Simulation summary

Q: What does PBEsol with spin–orbit coupling give for Zr₅Sn₃B [P6₃/mcm]?
A: The SC gap is 0.023 meV, the London penetration length is 88 nm, the superconducting coherence length is 2000 nm, the γ (with electron-phonon mass enhancement) is 18 mJ/(K² mol of formula units), the electronic density of states N(E_F) for both spin directions is 0.61 per eV per atom and the Drude plasma energy is 2.6 eV.

Q: What does r2SCANh give for Zn7AuTa16O48 [C2/m] (remark: the magnetic order is undecided)?
A: The largest site-resolved magnetic moment is 0.53 Bohr magnetons and the μ_0M_s is 0.01 T.

Task: estimate the DFT-HSE06 result for CaIrCuSi₂ [I4̄m2].
Answer: lowest optical phonon frequency at Γ (imaginary shown as negative) 127.8 cm-1

Task: estimate the r2SCAN with spin–orbit coupling result for C₉H₁₂N₂O₂S [P2₁].
Answer: hole-band spin splitting 0.00 meV and spin splitting of the conduction band 0.00 meV

Q: What does r2SCAN+rVV10 give for P63/mmc BN(0001) on P-3m1 SnS2(0001)?
A: The interfacial work of separation is 0.30 J/m^2, the minimum interfacial distance is 3.33 angstrom and the interface dipole is -0.17 eV.

Task: estimate the DFT (LDA) result for EuCuSF [P4/nmm] (+2% [001] uniaxial strain).
Answer: net magnetization 1.8 μB per atom

Task: estimate the r2SCANh result for Cu₁₅Zn₈InGe₈S₃₂ [P4̄].
Answer: computed band gap with SOC 0.94 eV, crystal density 4.37 g/cc and formation energy with respect to competing phases 41 meV per atom

Q: What does DFT-r2SCAN give for Mo2Mn3Si [R-3m]?
A: The average volume per atom is 13 Å3/atom.